First-principles data

HSE06 run on PtOF₂ in Pca2₁, orthorhombic, platinum vacancy finished: (2-/-) defect level above the top of the valence band = 1.65 eV, (2-/-) defect level below the bottom of the conduction band = 0.76 eV
r2SCAN run on Ba₂Mg₆In₃ in P-62m, hexagonal finished: modulus of rigidity = 15.9 GPa, modulus of elasticity in tension = 40.8 GPa, Poisson coefficient = 0.28, D_calc = 3.79 g/cm3, bulk modulus B = 31.5 GPa, universal anisotropic index = 0.11
r2SCAN run on BaCuScSeS2 in Cmcm finished: elastic modulus c44 = 1.2 GPa, elastic modulus c55 = 34.8 GPa, elastic modulus c66 = 46.9 GPa
r²SCAN+rVV10 with HSE06 band edges run on P-3m1 erbium oxyselenide (01-11) on top of Pbcm thallium fluoride (100) (remark: 4f levels left out) finished: VBO (Er₂O₂Se − TlF) = 1.40 eV, CBO (Er₂O₂Se − TlF) = 0.88 eV
r²SCAN+rVV10 run on NaBaTbBr₆ in P-31c, trigonal finished: enthalpy of formation = -2.2 eV atom⁻¹
r2SCAN run on ordered RhGe₀.₇₅Si₀.₂₅ in Pm, monoclinic finished: interband contribution to ε2 at 3 eV = 16, interband contribution to ε2 at 5 eV = 12
r²SCAN+rVV10 run on Ba₃In₂As₄ in Pnnm, orthorhombic finished: As 4s-band center vs. VBM (occupied states) = -9.87 eV, 4p orbital population per As atom (occupied states) = 4.4, As 4p-band center vs. VBM (occupied states) = -1.68 eV
r2SCAN run on Mn₂B₃ in Cmcm, orthorhombic finished: modulus of rigidity = 161 GPa, modulus of elasticity in tension = 368 GPa
r2SCAN run on BaNd₂ZnO₅ in I4/mcm, tetragonal, T = 300 K finished: phonon thermal conductivity (κph) = 3.1 W/(m K), kL (no isotope scattering) = 3.1 W/(m K), polycrystalline lattice thermal conductivity (100 nm grain size) = 2.5 W/(m K), lattice thermal diffusivity (D_lat) = 1.3 mm²/s, constant-volume heat capacity = 2.41 MJ/(m³ K), heat-capacity-weighted anharmonic linewidth-to-frequency ratio in percent = 3.2
r²SCAN shifted to the HSE06 gap run on Li₅ScO₄ in P2/m, monoclinic finished: long-wavelength refractive index = 1.76, high-frequency dielectric constant ε∞ = 3.09, n at 589 nm = 1.78, long-wavelength Δn = 0.046, 589 nm birefringence = 0.050, νd = 46
r²SCAN+rVV10 run on VPdCuP₂ in P2₁/m, monoclinic finished: enthalpy of formation = -0.5 eV atom⁻¹
r2SCAN run on FePd₄Au₃ in P4/mmm, tetragonal finished: g(EF) = 0.31 per eV per atom
r²SCAN with spin–orbit coupling run on BaPtS₂ in Cmcm, orthorhombic, free holes (remark: The undoped crystal's own electrons and holes change the coefficient by 10 μV/K or more up to 10¹⁹ per cm³ at 300 K, up to 10²⁰ at 600 K and up to 10²⁰ at 900 K, and the second set's often at heavier doping and lower temperature too. Those values, of which some even have their sign reversed, hang on the gap, and on giving electrons and holes the same relaxation time. r2SCAN usually makes a gap too narrow. HSE06 gives these bands a gap of 0.92 eV) finished: (PF/τ)_max (300 K) = 23 ×10¹⁰ W/(m K² s), (PF/τ)_max (600 K) = 40 ×10¹⁰ W/(m K² s), (PF/τ)_max (900 K) = 43 ×10¹⁰ W/(m K² s)
PBEsol run on CaSc2SnO6 in R3 finished: bulk modulus K = 158 GPa
PET-OMAD-S+D3(BJ) (machine-learned potential) run on MgSn₂O₃ in Pmmn, orthorhombic, 2D sheet, 1L nanosheet finished: energy of cleavage = 0.6 J m-2
r²SCAN+U run on Cr3V(PO4)6 in P1 finished: fully spin-polarised energy range at the top of the valence band = 0.48 eV, spin splitting between the conduction band edges = 1.44 eV